- SrCu<sub>6</sub>Si<sub>2</sub> [No. 123]: r²SCAN (remark: metallic, and in good metals electrons carry most of the heat) bulk/shear modulus ratio 1.92, longitudinal wave speed c<sub>L</sub> 5.24 km/s, transverse acoustic velocity 2.90 km/s, Debye sound velocity v<sub>D</sub> 3.23 km/s, Debye temp. 393 K, minimum lattice contribution to the thermal conductivity 1.0 W/m-K